orthorhombic YCaSi3 (space group Cmcm, No. 63) was studied in r²SCAN, where its ΔH_f equals -0.56 eV/atom.
monoclinic CdCa5Se6 (space group C2/m, No. 12) was studied in r2SCAN+rVV10, where its ΔH_f equals -2.04 eV/atom.
Within r²SCAN, orthorhombic CoMn2Y (space group Pnma, No. 62) is found to have a ΔH_f of -0.05 eV/atom.
Within r2SCAN+rVV10, orthorhombic CuP (space group Cmcm, No. 63) (NM calculation) is found to have a ΔH_f of -0.03 eV/atom.
TlCaVF6 (space group Imma) was studied in r2SCAN+U, where its ΔH_f equals -3.26 eV/atom.
Within r²SCAN, hexagonal Co3V2Si (space group P6_3/mmc, No. 194) is found to have a ΔH_f of -0.29 eV/atom.
Within r2SCAN+rVV10, Pb3GeO5 (space group P21) is found to have a ΔH_f of -1.51 eV/atom.
cubic Mg4N2Te (space group Fd-3m, No. 227) was studied in r2SCAN+rVV10, where its ΔH_f equals -0.84 eV/atom.